Calculated properties

BaAu6Sb4 [P-6, no. 174] by r2SCAN → density of states at the Fermi level 0.36 per eV per atom
Y7RhS5 [Cmcm, no. 63] by r2SCAN → density of states at the Fermi level 0.44 per eV per atom
Sc3Ni4Si4 [Immm] by r2SCAN → density of states at the Fermi level 0.50 per eV per atom
CaGaSn2 [I4/mmm, no. 139] by r2SCAN → density of states at the Fermi level 0.43 per eV per atom
ScZr3Al8 [R3m, no. 160] by r2SCAN → density of states at the Fermi level 0.42 per eV per atom
Zr5Si3N [P6_3/mcm, no. 193] by r2SCAN → density of states at the Fermi level 0.36 per eV per atom
MoCr8 [I4/mmm, no. 139] by r2SCAN → density of states at the Fermi level 0.16 per eV per atom
SrIn5 [P6/mmm, no. 191] by r2SCAN → density of states at the Fermi level 0.47 per eV per atom
NiPd3Sb2 [Cmc21] by r2SCAN → density of states at the Fermi level 0.26 per eV per atom
Cu3Au2Zn6 [Imm2] by r2SCAN → density of states at the Fermi level 0.23 per eV per atom
HfCuAl [Imm2, no. 44] by r2SCAN → density of states at the Fermi level 0.49 per eV per atom
RaAgO2 [P4/mmm, no. 123] by r2SCAN → density of states at the Fermi level 0.15 per eV per atom
YScNi2 [Amm2, no. 38] by r2SCAN → density of states at the Fermi level 0.74 per eV per atom
CaTi2Rh3 [P4/mmm, no. 123] by r2SCAN → density of states at the Fermi level 0.63 per eV per atom
Y2Au3Al4Si [P-4m2, no. 115] by r2SCAN → density of states at the Fermi level 0.34 per eV per atom
FeRh5Zn2B2 [P4/mbm, no. 127] by r2SCAN → density of states at the Fermi level 0.26 per eV per atom
VNiRhPt [I-4m2, no. 119] by r2SCAN → density of states at the Fermi level 0.82 per eV per atom
InTi3Se6 [R-3] by r2SCAN+rVV10 → density of states at the Fermi level 0.42 per eV per atom
CrRuAs2 [Pmn2_1, no. 31] by r2SCAN → density of states at the Fermi level 0.37 per eV per atom
Mg4RhIn3 [P4/mmm] by r2SCAN → density of states at the Fermi level 0.36 per eV per atom
Ca3Mg4Ag4 [Immm, no. 71] by r2SCAN → density of states at the Fermi level 0.49 per eV per atom
Sc2CuAl [Fm-3m] by r2SCAN → density of states at the Fermi level 0.62 per eV per atom
La2AuGa10 [I4/mmm, no. 139] by r2SCAN → density of states at the Fermi level 0.25 per eV per atom
Ti4VFe [C2/m, no. 12] by r2SCAN → density of states at the Fermi level 0.81 per eV per atom
Ho5Ir4Si10 [P4/mbm, no. 127] by r2SCAN → density of states at the Fermi level 0.35 per eV per atom
TcAl4 [Cm] by r2SCAN → density of states at the Fermi level 0.36 per eV per atom
LaSnSb2 [C222_1, no. 20] by r2SCAN+rVV10 → density of states at the Fermi level 0.53 per eV per atom
BaSr4Ga2 [Cmmm, no. 65] by r2SCAN → density of states at the Fermi level 0.71 per eV per atom
CaRh2Zn3 [P6/mmm, no. 191] by r2SCAN → density of states at the Fermi level 0.34 per eV per atom
SrRhIrGe2 [P4/nmm] by r2SCAN → density of states at the Fermi level 0.46 per eV per atom
Mg5Ga2 [Ibam] by r2SCAN → density of states at the Fermi level 0.35 per eV per atom
LaY2Ga [P4/mmm, no. 123] by r2SCAN → density of states at the Fermi level 0.55 per eV per atom